1. GeMnO<sub>6</sub>Sn [No. 102], for T = 300 K: r2SCAN+U third- to second-order force ratio F<sub>3</sub>/F<sub>2</sub> in percent at classical thermal displacements 13, percent 4-phonon contribution to τ⁻¹ of heat-carrying phonons 3, tunnelling contribution as a percentage of thermal conductivity 2
2. Ca<sub>3</sub>LiO<sub>6</sub>Os [No. 167], for T = 300 K: r2SCAN meta-GGA third- to second-order force ratio F<sub>3</sub>/F<sub>2</sub> in percent at classical thermal displacements 16, percent 4-phonon contribution to τ⁻¹ of heat-carrying phonons 13, tunnelling contribution as a percentage of thermal conductivity 20